DFT results

| crystal | space group | system | functional | remark | result |
|---|---|---|---|---|---|
| MnSn₂F₁₁ (manganese tin fluoride) | C2 | - | r²SCAN+U shifted to the HSE06 gap | - | direct absorption onset at α = 1 μm⁻¹ 3.07 eV; calculated optical absorption onset relative to E_g 0.16 eV; direct absorption onset at α = 10 μm⁻¹ 6.55 eV; direct absorption coefficient at 589 nm 0.00 per μm; photovoltaic efficiency limit of a 0.5 μm film from direct optical transitions 3.5 % |
| Sn | P6/mmm | - | r²SCAN | - | density of states at the Fermi level with spin-orbit coupling 0.47 per eV per atom |
| TiCu₂Al contact to ZnTe(110) | - | - | r²SCAN with HSE06 band edges | this method failed its lab check | n-type SBH 0.99 eV; p-type SBH 0.97 eV |
| Fe₃Pd₄Si (iron palladium silicide) | I4/mmm | - | PET-OMat-S (machine-learned potential) | not the ground state | G_VRH 49.37 GPa; Hill Young's modulus E_H 132.5 GPa; highest phonon frequency at q = 0 for the cell used in the calculation 265.0 cm-1; Voigt-Reuss-Hill Poisson ratio ν_VRH 0.342; polycrystalline longitudinal elastic wave velocity v_l 4.691 km/s; v_t (polycrystal) 2.299 km/s |
| Cu2CdSnTe4 | I-42m | Mg on Cu's site | HSE | - | charge-state transition level (0/+1) referenced to the VBM 0.69 eV; charge-state transition level (0/+1) under the CBM 0.02 eV |
| intermetallic Hf₅MoRu₄ | P4/mmm | - | r²SCAN | - | unscreened Drude plasma frequency ħω_p 4.54 eV; smallest principal value of unscreened ħω_p 3.39 eV; first (lowest) plasmon energy 13.03 eV; solar absorptance α_s (opaque) 45 %; visible light transmittance of a 10 nm film 21 %; hyperbolic bandwidth 0.00 eV |
| Cr1 Ge1 Ir1 O6 | P4₂nm | - | r²SCAN+U | - | ΔH_f -1.68 eV per atom |
| Ge1 Ni3 Te2 | - | atomically thin sheet, bilayer, 0° twist, Te atop Te | r²SCAN+D3(BJ) | - | WF 4.34 eV |
| Rb₃LaBi₂S₆ (rubidium lanthanum bismuth sulfide) | C2/m | - | r²SCAN+rVV10 | - | incompressibility 44 GPa |
| CaZr₂N₃ (calcium zirconium nitride) | Immm | - | r²SCAN | - | calcium electric field gradient (V_zz) 0.72 ×10²¹ V/m²; Ca-site field-gradient asymmetry parameter 0.92; magnitude of C_Q(Ca) 0.711 MHz; highest zero-field quadrupole resonance frequency of the Ca nuclei 0.138 MHz; zirconium electric field gradient (V_zz) 7.41 ×10²¹ V/m²; Zr-site field-gradient asymmetry parameter 0.28 |
| TiPt9In2 | P4/mmm | - | r²SCAN | - | ρλ along the worst axis 20.2 ×10⁻¹⁶ Ω m² |
| Cs2US3 | C2/m | - | r²SCAN+rVV10 | - | maximum spin moment within an atomic sphere 1.92 μB |
| α-Ti | P63/mmc | Sr substituting for Ti, 3.12% Sr | GGA-PBEsol | - | DOS within ~0.4 eV of E_F 1.294 states/eV per atom |
| Cs1 Cu1 S2 Te1 Zr1 | Cmcm | - | r²SCAN+rVV10 | - | D(E_F) 0.041 per eV per atom |
| BaCa2Ag2 | Cmc21 | - | r²SCAN | - | D(E_F) 0.75 per eV per atom |
| ordered Si₀.₅Sn₀.₅ | P6̄m2 | pressure: 3 GPa | GFN1-xTB (tight binding) | without LO-TO splitting | highest Γ-point phonon frequency 506 cm-1 |
| intermetallic Sc₂Cu₂Bi | P4/mbm | - | r²SCAN | - | D(E_F) 0.31 per eV per atom |
| intermetallic Hf₃Ir₂Sn₃ | P6̄2m | - | r²SCAN | - | reflectivity for light of wavelength 450 nm 53 %; reflectivity for light of wavelength 550 nm 54 %; reflectivity for light of wavelength 633 nm 55 %; reflectivity for light of wavelength 650 nm 56 % |
| O6 Pr1 Sb1 Sr2 | P2₁/c | - | HSE | - | cell volume per atom 14.9 Å3/atom |
| MgP₂ (magnesium phosphide) | P4₃2₁2 | - | r²SCAN | - | frequency of the most intense Raman mode 147 cm-1; strongest Raman peak area as % of total spectral area 18; Raman efficiency of the strongest peak 450 ×10⁻⁹ per cm per sr; total Raman efficiency S_tot 2500 ×10⁻⁹ per cm per sr; average electronic contribution to the dielectric constant 6.88 |
| AgBi₂IrO₆ (silver bismuth iridium oxide) | R3 | - | r²SCAN | - | ΔH_f -0.91 eV per atom |
| C₁₄H₁₂Br₂O₂ | P1̄ | - | r²SCAN+rVV10 | - | ΔH_f -0.16 eV per atom |
| Hf₂TiCrN₄ (hafnium titanium chromium nitride) | Pmm2 | (100) plane strained biaxially by +0.8% | GGA-PBEsol | - | cell volume per atom 10.4 Å3/atom |
| cubic Cu₃NbSe₄(110)/tetragonal SnO₂(100) | - | - | r²SCAN+rVV10 with HSE06 band edges | - | barrier height for holes going from Cu₃NbSe₄ to SnO₂ 2.75 eV; barrier height for electrons going from SnO₂ to Cu₃NbSe₄ 2.05 eV |
| As1 Ca1 P2 | P1̄ | - | r²SCAN | - | ΔH_f -0.68 eV per atom |
| LaRuF₇ (lanthanum ruthenium fluoride) | P1̄ | - | r²SCAN+rVV10 | - | volumetric mass density 5.02 g/cm3; E_hull (compound itself excluded from the hull) 8 meV per atom; cohesive energy (E_coh) 5.00 eV per atom |
| Ge1 K1 Te3 V1 | P2₁/m | - | HSE | - | calculated E_gap 0.38 eV |
| Ag₂CoCr₂S₆ (silver cobalt chromium sulfide) | C2/m | - | r²SCAN | - | incompressibility 62 GPa |
| Mg2 O14 Sb3 Y3 | R3̄m | hole transport | HSE06 with spin–orbit coupling | - | max. power factor/τ (T = 300 K) 29 ×10¹⁰ W/(m K² s); max. power factor/τ (T = 600 K) 41 ×10¹⁰ W/(m K² s); max. power factor/τ (T = 900 K) 43 ×10¹⁰ W/(m K² s) |
| Ba1 Mn3 O24 Sr7 Ti5 | Cm | - | r²SCAN+U | - | per-atom electron population of the occupied O(2p) states 5.1; O 2p-band center vs. VBM (occupied states) -2.33 eV |
| Li₄SrN₂ (lithium strontium nitride) | I4₁/amd | electrons as charge carriers | HSE06 with spin–orbit coupling | - | Seebeck coefficient S at T = 300 K and doping concentration 1e+18 cm⁻³ -340 uV/K; Seebeck coefficient S at T = 300 K and doping concentration 1e+19 cm⁻³ -157 uV/K; Seebeck coefficient S at T = 300 K and doping concentration 1e+20 cm⁻³ -44 uV/K |
| CoNi₃Pt₄Se₁₆ (cobalt nickel platinum selenide) | P1 | - | rVV10 | - | ΔH_f -0.30 eV per atom |